First-principles data

Within DFT-r2SCAN, La4Pt2Bi in Cmcm is found to have an energy above the convex hull of 33 meV per atom, an E_coh of 5.30 eV per atom, a mass per unit volume of 8.50 g/cm3 and a formation enthalpy with spin-orbit coupling of -1.079 eV per atom.
A C_As-Sn_In pair in CuAu-I ordered In₀.₅Ga₀.₅As (an ordered alloy) was studied in DFT-r2SCAN, where its lowest calculated energy vs. the NN pair (charge 0, separation 4.8 Å) equals 0.05 eV and its lowest calculated energy vs. the NN pair (charge 0, separation 4.91 Å) equals 0.04 eV.